[DFT (r2SCAN)] Sr2YNbO6 [P21/c]: rate of change of the band gap with pressure = 15.7 meV/GPa, calculated band gap volume deformation potential = -2.33 eV, calculated logarithmic volume derivative of the minimum direct bandgap = -2.76 eV, bulk modulus (K) = 148 GPa
[DFT (r2SCAN)] KDy(CO₃)₂ [C2/c, monoclinic] (remark: 4f levels left out): rate of change of the band gap with pressure = 42.5 meV/GPa, calculated band gap volume deformation potential = -2.49 eV, calculated logarithmic volume derivative of the minimum direct bandgap = -2.49 eV, bulk modulus (K) = 58.6 GPa
[r2SCAN+U] Ba₂Fe₇O₁₈ [P1̄, triclinic]: rate of change of the band gap with pressure = 2.6 meV/GPa, calculated band gap volume deformation potential = -0.32 eV, calculated logarithmic volume derivative of the minimum direct bandgap = 0.28 eV, normalized volume derivative of the magnetic moment, (V/M)(dM/dV) = 0.56, bulk modulus (K) = 121 GPa
[DFT (r2SCAN)] CaCuN [P4₂/mmc, tetragonal]: rate of change of the band gap with pressure = -8.0 meV/GPa, calculated band gap volume deformation potential = 0.79 eV, calculated logarithmic volume derivative of the minimum direct bandgap = 1.99 eV, bulk modulus (K) = 98.7 GPa
[DFT (r2SCAN)] Ti₂CoRhAs₂ [Pm, monoclinic]: rate of change of the band gap with pressure = 4.6 meV/GPa, calculated band gap volume deformation potential = -0.79 eV, calculated logarithmic volume derivative of the minimum direct bandgap = -0.36 eV, bulk modulus (K) = 172 GPa
[r2SCAN+U] K₂Mn(SO₄)₂·2H₂O [P1̄, triclinic]: rate of change of the band gap with pressure = 22.9 meV/GPa, calculated band gap volume deformation potential = -0.81 eV, calculated logarithmic volume derivative of the minimum direct bandgap = -2.34 eV, normalized volume derivative of the magnetic moment, (V/M)(dM/dV) = 0.01, bulk modulus (K) = 35.2 GPa
[r2SCAN+U] Fe₂TiO₄ (ferrous orthotitanate) [C2/c, monoclinic]: rate of change of the band gap with pressure = -13.4 meV/GPa, calculated band gap volume deformation potential = 2.18 eV, calculated logarithmic volume derivative of the minimum direct bandgap = 2.53 eV, normalized volume derivative of the magnetic moment, (V/M)(dM/dV) = 0.10, bulk modulus (K) = 162 GPa [observed: Fe2TiO4 (spinel, Fd-3m): bulk modulus = 147 GPa]
[r2SCAN+rVV10] Ba₃Al₂Bi₄ [C2/c, monoclinic]: rate of change of the band gap with pressure = -15.4 meV/GPa, calculated band gap volume deformation potential = 0.46 eV, bulk modulus (K) = 29.8 GPa
[r2SCAN+rVV10] K₂TeBr₆ (potassium hexabromotellurate(IV)) [P4/mnc, tetragonal]: rate of change of the band gap with pressure = -103 meV/GPa, calculated band gap volume deformation potential = 1.71 eV, calculated logarithmic volume derivative of the minimum direct bandgap = 0.72 eV, bulk modulus (K) = 16.6 GPa
[r2SCAN+U] olivine-type cobalt(III) phosphate: rate of change of the band gap with pressure = 15.1 meV/GPa, calculated band gap volume deformation potential = -0.91 eV, calculated logarithmic volume derivative of the minimum direct bandgap = -1.15 eV, normalized volume derivative of the magnetic moment, (V/M)(dM/dV) = 0.03, bulk modulus (K) = 59.9 GPa
[r2SCAN+U] KCoPO4·H2O [Pc]: rate of change of the band gap with pressure = -9.5 meV/GPa, calculated band gap volume deformation potential = 0.49 eV, calculated logarithmic volume derivative of the minimum direct bandgap = 0.44 eV, normalized volume derivative of the magnetic moment, (V/M)(dM/dV) = 0.02, bulk modulus (K) = 51.8 GPa
[DFT (r2SCAN)] Bi₄O₃(BO₃)₂ [P2₁/c, monoclinic]: rate of change of the band gap with pressure = 1.0 meV/GPa, calculated band gap volume deformation potential = -0.07 eV, calculated logarithmic volume derivative of the minimum direct bandgap = -0.07 eV, bulk modulus (K) = 73.6 GPa